We ran HSE06 on Sb3Se2 (R-3m) (-3.6% biaxial strain in the (0001) plane) and found that its calculated band-gap energy is 0.00 eV.

We ran r2SCAN+rVV10 on a neutral Te vacancy in K7Hg4TlTe4 (P-43m) (Te-rich) and found that its ΔEf is 3.34 eV.

We ran r²SCAN on K₂ZnO₂ (Ibam, #72) and found that its dimensionless Fröhlich coupling strength for electrons is 2.78, its polaron binding energy E_pol (electron) is 117 meV, its polaron-renormalized electron effective mass is 0.69 mₑ, its hole Fröhlich parameter αh is 11.2 and its mean longitudinal optical phonon energy is 41 meV.

When CsK₂ScF₆ (P2₁/c, #14) is calculated with r²SCAN, the E_hull is 40 meV atom⁻¹, the cohesive energy is 4.71 eV/atom and the crystal density is 3.21 g/cm^3.